{"formula": "potassium hexachloromolybdate(III)", "sg": "P2_1/c", "xc": "r2SCAN+U+rVV10", "remark": "without LO-TO splitting", "highest Γ-point phonon frequency [cm⁻¹]": 327}
{"formula": "Ta2W3GeSi9", "sg": "I4mm", "xc": "r2SCAN+rVV10, with independent particles", "film extinction coefficient at 365 nm": 2.40, "refractive index n of the film at 365 nm": 4.05}
{"formula": "Ba2Pd2Bi", "sg": "Immm", "xc": "r2SCAN+rVV10", "V/N [Å³/atom]": 28}
{"formula": "La5AcN6", "sg": "C2/m", "xc": "r2SCAN", "effective mass mn* for electrons 2° away from [101] [m₀]": 0.25, "electron effective mass along [010] [m₀]": 0.26, "effective mass mn* for electrons 2° away from [10−1] [m₀]": 0.31}
{"formula": "C18H13NO", "sg": "C2/c", "xc": "r2SCAN+rVV10", "closest C–H contact distance [angstrom]": 1.08, "closest C–O contact distance [angstrom]": 1.37, "minimum C–C interatomic distance [angstrom]": 1.38, "closest C–N contact distance [angstrom]": 1.40}
{"formula": "Mn2V3Sb(PO4)6", "sg": "P1", "xc": "HSE06", "magnitude of the largest Mn magnetic moment within atomic spheres [μ_B]": 4.34, "magnitude of the largest V magnetic moment within atomic spheres [μ_B]": 1.53}
{"formula": "rutile SnO2", "sg": "P42/mnm", "case": "Sb on Sn's site", "xc": "HSE06", "remark": "further charges may be stable", "charge-state transition level (0/1+) referenced to the VBM [eV]": 2.82, "charge-state transition level (0/1+) under the CBM [eV]": 0.03, "experiment": "SnO2 (P42/mnm): defect level below the conduction band = 35 meV (for Sb, donor)"}
{"formula": "Sr2OsO5", "sg": "Pnma", "xc": "r2SCAN", "hole effective mass along a [m₀]": 3.4, "m*h,b [m₀]": 5.0, "c-axis hole effective mass [m₀]": 19}
{"formula": "K2LiMnCl5", "sg": "Cmc2_1", "xc": "HSE06", "calculated band-gap energy [eV]": 5.3}
{"formula": "Ti3VMoC5", "sg": "R3m", "xc": "isotropic Eliashberg theory in PBEsol", "isotropic Eliashberg Tc [K]": 3.4}
{"formula": "TaAl", "sg": "Cmmm", "xc": "r2SCAN", "ρλ along the worst axis [×10⁻¹⁶ Ω m²]": 17.8}
{"formula": "Zr3Cu8", "sg": "Pnma", "xc": "r2SCAN", "minimum Cu–Cu interatomic distance [angstrom]": 2.38, "closest Zr–Cu contact distance [angstrom]": 2.66}
{"formula": "SnSb2Te4", "sg": "R-3m", "case": "Pd at the Sb position (PdSb), 1 in 8", "xc": "r2SCAN+rVV10", "cell parameter a [angstrom]": 4.282, "c lattice constant [angstrom]": 41.07, "mean dopant-site bond length (CN = 6) [angstrom]": 2.867, "change in average atomic volume [%]": -4.699}
{"formula": "gallium nitride", "case": "interstitial Au atom (Au_i)", "xc": "r2SCAN, against HSE06's band edges", "donor transition level below the conduction band minimum [eV]": 0.52, "trap depth of the deepest defect level, relative to the nearest band edge [eV]": 0.52}
{"formula": "Zr2CoNi", "sg": "P2_1/m", "case": "at 4 GPa", "xc": "r2SCAN-L", "electronic density of states near the Fermi level (within about 0.2 eV) [states/eV per atom]": 0.825}
{"formula": "LiGdSe2", "sg": "R-3m", "xc": "r2SCAN", "Gd 5d orbital occupancy per atom": 1.8, "Gd 4f orbital occupancy per atom": 7.1, "centre of gravity of the occupied Gd 4f states with respect to the top of the valence band [eV]": -4.46, "Se 4p orbital occupancy per atom": 4.8, "centre of gravity of the occupied Se 4p states with respect to the top of the valence band [eV]": -1.78}
{"formula": "IGZO", "sg": "P2/m", "case": "Sn-vacancy pair (SnGa–VIn), an ordered alloy", "xc": "HSE06", "remark": "Sn_Ga–v_In(-2) can rearrange into a lower defect; Sn_Ga–v_In can rearrange into a lower defect; shallow levels aren't counted", "minimum stable charge [e]": -2}
{"formula": "C14H4I6N4", "sg": "P-1", "xc": "HSE06+D3(BJ)", "remark": "doubtful: it includes the strain energy of another functional's geometry", "formation energy [eV per atom]": 0.1}
{"formula": "BaSc2(P2O7)2", "sg": "P-1", "case": "at 300 K", "xc": "r2SCAN", "lattice contribution to the thermal conductivity [W/mK]": 2.4, "monoisotopic lattice thermal conductivity [W/mK]": 2.4, "lattice thermal conductivity including grain-boundary scattering (100 nm grains) [W/mK]": 2.0, "phonon thermal diffusivity [mm²/s]": 1.3, "CV per unit volume [MJ/(m³ K)]": 1.86, "Cv-weighted anharmonic phonon linewidth as % of frequency": 2.0}
{"formula": "Cs2CuBrCl6", "sg": "I4/mmm", "xc": "LDA", "remark": "doubtful", "orientationally averaged effective hole mass (harmonic average) [m₀]": 1.119}
{"formula": "zinc tantalate", "sg": "Imm2", "xc": "r2SCAN", "EFG tensor eigenvalue Vzz for Zn [×10²¹ V/m²]": -2.46, "EFG asymmetry parameter η at the Zn site": 0.18, "magnitude of the Zn quadrupole coupling constant [MHz]": 7.26, "highest ν_NQR(Zn) [MHz]": 2.17, "EFG tensor eigenvalue Vzz for Ta [×10²¹ V/m²]": -10.5, "EFG asymmetry parameter η at the Ta site": 0.73}
{"formula": "K2CuTaSe4", "sg": "Fddd", "case": "holes", "xc": "HSE06 + SOC", "S at carrier concentration 1e+18 cm⁻³ and T = 300 K [uV/K]": 637, "S at carrier concentration 1e+19 cm⁻³ and T = 300 K [uV/K]": 439, "S at carrier concentration 1e+20 cm⁻³ and T = 300 K [uV/K]": 241, "S at carrier concentration 1e+21 cm⁻³ and T = 300 K [uV/K]": 83}
{"formula": "CaPt2B2C", "sg": "I4/mmm", "case": "neutral C-on-B antisite, 30-atom cell, from the pure elements", "xc": "PBEsol", "defect formation enthalpy ΔHf [eV]": 2.0}
{"formula": "NaBaPdH3", "sg": "P63/mmc", "xc": "GW (G0W0@r2SCAN)", "calculated minimum direct band gap [eV]": 3.08, "spectral weight of the quasiparticle peak at the VBM": 0.75, "QP weight at the CBM": 0.79, "calculated band gap with SOC [eV]": 2.69, "calculated smallest same-k valence-to-conduction gap with SOC [eV]": 3.07}